Simulation summary

Crystal & Space group & Theory & Remark & Result \\
\hline
Fe$_{7}$Ni$_{2}$ & P-3m1 & DFT (PBEsol) & - & unit cell volume 100.1 Å³; number of formula units Z 1; volume per atom 11.12 Å³ \\
KBa$_{2}$V$_{2}$F$_{11}$ & C2/m & r2SCAN+U & - & unit cell volume (32 atoms) 537.0 Å³ \\
Fe$_{4}$GaAl$_{3}$ & Pmmm & DFT (r2SCAN) & - & unit cell volume 102.2 Å³; number of atoms in the cell 8 \\
Mo3Ag & Pm-3m & PET-OMat-S (machine-learned potential) & - & unit cell volume (Z = 1) 63.61 Å³ \\
BiSbTe$_{3}$ & P2$_{1}$/m & r2SCAN+rVV10 & - & unit cell volume (10 atoms) 354.9 Å³; volume per atom 35.49 Å³ \\
CePt$_{2}$Si$_{2}$ & P4/nmm & DFT (PBE) & - & unit cell volume (10 atoms) 178.2 Å³; volume per atom 17.82 Å³ \\
Mn$_{3}$Zn$_{2}$Al & P4/mmm & DFT (PBE) & - & unit cell volume 80.55 Å³; number of atoms in the cell 6 \\
MgCoO2 & Pmc21 & PET-OMat-S (machine-learned potential) & not the ground state & unit cell volume (Z = 2) 98.13 Å³; volume per atom 12.27 Å³ \\
LaCoIrAsP & C222 & hybrid DFT (HSE06) & - & unit cell volume (20 atoms) 350.3 Å³ \\
γ-Ge$_{3}$N$_{4}$ & - & DFT (PBEsol) & - & unit cell volume 557.4 Å³; number of formula units Z 8 \\
Tl3AsSe3 & R3m & DFT (r2SCAN) & - & unit cell volume (hexagonal axes, 21 atoms) 633.0 Å³ \\
Ag2MgSiTe4 & I-4, tetragonal & DFT (r2SCAN) & - & unit cell volume (16 atoms) 499.5 Å³; volume per atom 31.22 Å³ \\
Sr$_{2}$HgPBi & P2$_{1}$/m & DFT (PBEsol) & - & unit cell volume 316.9 Å³; number of atoms in the cell 10 \\
CoSi$_{2}$ & I4/mcm & DFT (r2SCAN) & - & unit cell volume 141.9 Å³; number of formula units Z 4 \\
CdTl$_{3}$InAs$_{4}$Se & R3m & MACE-MPA-0+D3(BJ) (machine-learned potential) & - & unit cell volume (hexagonal axes, 30 atoms) 889.4 Å³; volume per atom 29.65 Å³ \\
KSnSe$_{2}$S & P-1 & hybrid DFT (HSE06) & doubtful: it relaxed to a cell whose proportions differ from the given one's by over 8% & unit cell volume (10 atoms) 320.8 Å³ \\
Ca5Al & Cmmm & DFT (r2SCAN) & - & unit cell volume 422.4 Å³; number of atoms in the cell 12 \\
Cd$_{2}$Hg$_{2}$S$_{3}$Te & Pmmm & TM & - & unit cell volume 177.5 Å³; number of atoms in the cell 8 \\
Zr$_{6}$Zn$_{7}$ & R-3m & hybrid DFT (HSE06) & - & unit cell volume (hexagonal axes) 702.9 Å³; number of formula units Z 3; volume per atom 18.02 Å³ \\
Li$_{2}$Ni$_{2}$(SO$_{4}$)$_{3}$ & Pbcn & r2SCAN+U & - & unit cell volume (76 atoms) 894.5 Å³ \\
anatase-type TaNO & - & OFR2 & - & unit cell volume 157.1 Å³; number of formula units Z 4 \\
K$_{2}$LiAgSe$_{2}$ & P-4m2 & DFT-LDA & - & unit cell volume 139.3 Å³; number of atoms in the cell 6 \\
In$_{3}$AlSb$_{4}$ & R3m & MACE-MPA-0 (machine-learned potential) & - & unit cell volume (hexagonal axes) 827.6 Å³; number of atoms in the cell 24 \\
KNaMnI$_{4}$ & P2$_{1}$/m & r2SCAN+U+rVV10 & - & unit cell volume (Z = 2) 541.0 Å³ \\
NaLiRu$_{2}$O$_{6}$ & C2 & DFT (PBEsol) & - & unit cell volume 221.3 Å³; number of formula units Z 2; volume per atom 11.06 Å³ \\
NbCu$_{2}$ & P6/mmm & DFT (r2SCAN) & - & unit cell volume 40.61 Å³; number of formula units Z 1 \\
Al$_{3}$NPAs & P3m1 & vdW-DF3-opt2 & - & unit cell volume (6 atoms) 106.9 Å³; volume per atom 17.81 Å³ \\
ZrMoSiN & R3m & MACE-MPA-0 (machine-learned potential) & - & unit cell volume (hexagonal axes) 172.2 Å³; number of atoms in the cell 12; volume per atom 14.35 Å³ \\
BaTiF$_{6}$ & R-3m & DFT (r2SCAN) & - & unit cell volume (hexagonal axes, 24 atoms) 343.2 Å³ \\
spinel CdAl$_{2}$S$_{4}$ & - & DFT (r2SCAN) & - & unit cell volume (Z = 8) 1093 Å³ \\
PbTiS3 & P4mm & DFT (r2SCAN) & - & unit cell volume 122.4 Å³; number of formula units Z 1 \\
Pt4NiAu & P4/mmm & PET-OMat-S (machine-learned potential) & - & unit cell volume (Z = 1) 91.12 Å³ \\